RuMoN (space group I-4m2, tetragonal)
functional: PET-OMAD-S (machine-learned potential)
cell volume: 138.4 Å³
number of atoms in the cell: 12